{"compound": "Li2 Mg1 O2", "space_group": "#164", "method": "DFT (r2SCAN)", "conventional cell volume [Å³]": 42.10, "number of atoms in the cell": 5, "volume per atom [Å³]": 8.420}
{"compound": "zinc-blende ZnSe", "space_group": "#216", "method": "DFT (PBE)", "volume of the unit cell [Å³]": 188.2, "number of atoms in the cell": 8}
{"compound": "HfV3N4", "space_group": "P4/mmm", "method": "SevenNet-l3i5 (machine-learned potential)", "volume of the unit cell [Å³]": 76.49, "number of formula units Z": 1}
{"compound": "Hf4Ni3Zn", "space_group": "P4/mmm", "method": "DFT (PBEsol)", "unit cell volume (Z = 1) [Å³]": 127.5, "volume per atom [Å³]": 15.94}
{"compound": "Ag1 Br6 Cs2 Cu2", "space_group": "#12", "method": "r²SCAN+rVV10", "conventional cell volume (22 atoms) [Å³]": 681.8, "volume per atom [Å³]": 30.99}
{"compound": "1T-germanium disulfide", "method": "vdW-DF-cx", "volume of the conventional unit cell [Å³]": 58.50, "number of formula units Z": 1, "volume per atom [Å³]": 19.50}
{"compound": "antiperovskite Ba3SnO", "space_group": "Pm-3m", "method": "DFT (r2SCAN)", "unit cell volume (Z = 1) [Å³]": 163.2, "volume per atom [Å³]": 32.64}
{"compound": "N5 V4 Zr1", "space_group": "#166", "method": "GFN1-xTB (tight binding)", "remark": "doubtful: it relaxed to a cell whose proportions differ from the given one's by over 8%", "volume of the conventional unit cell (hexagonal axes) [Å³]": 260.2, "number of formula units Z": 3}
{"compound": "Mo3B4", "space_group": "Immm", "method": "DFT (r2SCAN)", "unit-cell volume [Å³]": 134.4, "number of atoms in the cell": 14}
{"compound": "B2 Co1 Fe4 Si1", "space_group": "#140", "method": "DFT (r2SCAN)", "unit cell volume (32 atoms) [Å³]": 310.4}
{"compound": "Zr4CN2", "space_group": "I-4m2", "method": "DFT (r2SCAN)", "volume of the conventional unit cell [Å³]": 199.0, "number of formula units Z": 2}
{"compound": "cobalt triantimonide", "space_group": "#204", "method": "r²SCAN, at 300 K with vibrations", "unit cell volume [Å³]": 749.1, "number of atoms in the cell": 32, "volume per atom [Å³]": 23.41}
{"compound": "TiCrNb2C4", "space_group": "C2/m", "method": "MACE-MPA-0 (machine-learned potential)", "cell volume V (16 atoms) [Å³]": 165.9, "volume per atom [Å³]": 10.37}
{"compound": "F5 K2 Pd1", "space_group": "#123", "method": "DFT (r2SCAN)", "conventional cell volume [Å³]": 141.3, "number of atoms in the cell": 8}
{"compound": "Pd5NiGe4", "space_group": "Pm", "method": "DFT (PBEsol)", "cell volume [Å³]": 151.6, "number of atoms in the cell": 10}
{"compound": "Ba2HfIrO6", "space_group": "R-3m", "method": "DFT (r2SCAN)", "conventional cell volume (hexagonal axes, Z = 6) [Å³]": 868.2, "volume per atom [Å³]": 14.47}
{"compound": "cubic cesium tin bromide", "method": "r²SCAN+rVV10", "unit cell volume [Å³]": 192.3, "number of atoms in the cell": 5, "volume per atom [Å³]": 38.47}
{"compound": "C1 Ge1 Mn2 Sc2 Si1", "space_group": "#8", "method": "DFT (r2SCAN)", "conventional cell volume (14 atoms) [Å³]": 207.8}
{"compound": "YNiCuZn", "space_group": "R3m", "method": "DFT (r2SCAN)", "cell volume (hexagonal axes, Z = 3) [Å³]": 202.4, "volume per atom [Å³]": 16.86}
{"compound": "Hf1 P2 Sr1", "space_group": "#166", "method": "SevenNet-l3i5 (machine-learned potential)", "cell volume V (hexagonal axes) [Å³]": 275.3, "number of formula units Z": 3}
{"compound": "C1 Hf1 N3 Ti3", "space_group": "#107", "method": "hybrid DFT (HSE06)", "unit cell volume (Z = 2) [Å³]": 162.1}
{"compound": "divanadium phosphide", "space_group": "#62", "method": "OFR2", "cell volume [Å³]": 149.4, "number of atoms in the cell": 12}
{"compound": "Al1 In3 N6 Sc2", "space_group": "#156", "method": "PET-OMat-S (machine-learned potential)", "unit cell volume (12 atoms) [Å³]": 141.2}
{"compound": "CsLaTe2", "space_group": "R-3m", "method": "MACE-MPA-0+D3(BJ) (machine-learned potential)", "unit cell volume (hexagonal axes, 12 atoms) [Å³]": 510.9, "volume per atom [Å³]": 42.57}